Calculated properties

r2SCAN run on BaTlSe2 (I-42m, tetragonal) finished: high-frequency dielectric constant = 8.37
rVV10 run on WTa2N3 (P-6, hexagonal) finished: formation energy = -0.77 eV atom⁻¹
r2SCAN run on anti-CdI2-type Ag2F, [1-100] axis strained uniaxially by +2% finished: density of states within about 0.2 eV of the Fermi energy = 0.114 states/eV per atom, direction-averaged Drude plasma frequency = 4.760 eV, direction-averaged resistivity scaling figure of merit (ρ_0λ) = 23.53 10⁻¹⁶ Ω m², energy relative to the unstrained structure = 0.992 meV atom⁻¹, σ (uniaxial, tension positive) = 1.110 GPa
r2SCAN run on ZnRbP3O9 (R32, rhombohedral) finished: ρ_calc = 2.88 g cm⁻³, formation energy ΔE_cp relative to the most competing phases = 8 meV atom⁻¹, cohesive energy per atom = 5.02 eV atom⁻¹
r2SCAN+U run on PdMnK2Cl6 (P4/m, tetragonal) finished: largest local moment = 4.38 Bohr magnetons, magnetization = 0.00 T, ferromagnetic stabilization energy relative to the lowest competing magnetic order = -65 meV per magnetic atom
r2SCAN run on rock-salt TiC, under an applied pressure of 6 GPa finished: density of states within about 0.2 eV of the Fermi energy = 0.129 states/eV per atom, direction-averaged Drude plasma frequency = 3.831 eV, direction-averaged resistivity scaling figure of merit (ρ_0λ) = 23.23 10⁻¹⁶ Ω m²
r2SCAN+rVV10 run on CrCs2As2 (Amm2, orthorhombic) finished: formation energy = -0.54 eV atom⁻¹
LDA+SOC run on BaGe (Cmcm) finished: calculated electronic band gap = 0.00 eV
r2SCAN run on PdIr5Nb2 (P4/mmm, tetragonal) finished: ρ_calc = 17.48 g cm⁻³, formation energy ΔE_cp relative to the most competing phases = 44 meV atom⁻¹, cohesive energy per atom = 7.17 eV atom⁻¹, density of states at the Fermi level = 0.38 per eV per atom
PBEsol run on ZnCu3Ca2Si4 (P-4m2, tetragonal), wavelength: 555, thickness: 10 finished: plasma energy (minimum over polarisation directions) = 4.78 eV, median-to-maximum ratio of the plasma frequencies along the three principal axes = 1, reflectivity at 555 nm = 44 %, plasmonic FOM (−Re ε/Im ε) at 555 nm = 0.00, L* = 73, a* (+ red, − green) = 2
r2SCAN run on Fe2Pb3F10 (Immm, orthorhombic) finished: ρ_calc = 7.10 g cm⁻³, cohesive energy per atom = 4.20 eV atom⁻¹
isotropic Eliashberg theory in PBEsol run on ZnCa (Cmcm, orthorhombic) finished: superconducting transition temperature from isotropic Eliashberg theory = 0.2 K
rSCAN run on MoTiSi2 (Pmn21, orthorhombic), zirconium at the titanium position (Zr_{Ti}), doped with 25% zirconium finished: density of states within about 0.4 eV of the Fermi energy = 0.498 states/eV per atom
GLLB-SC run on rock-salt CsF (Fm-3m, cubic), under an applied pressure of 6 GPa finished: orientationally averaged effective hole mass (harmonic average) = 0.869 m0
PBEsol+DMFT at 600 K with a fixed double counting, paramagnetic run on AlMoMn2 (Fm-3m, cubic), double counting: fixed, kelvin: 600 finished: paramagnetic DMFT band gap = 0.0 eV, DMFT quasiparticle mass enhancement m*/m_b = 1.7, γ_DMFT per f.u. = 22.1 mJ/(mol K²), maximum persistent local magnetic moment along one axis in the paramagnetic state (DMFT) = 0.7 Bohr magnetons, highest DMFT-calculated instantaneous local moment along the quantization axis = 2.07 Bohr magnetons
r2SCAN, from the elastic constants run on RbGeH3 (R3m, rhombohedral) finished: v_L (polycrystal) = 2.22 km s⁻¹, polycrystalline transverse sound velocity = 0.93 km s⁻¹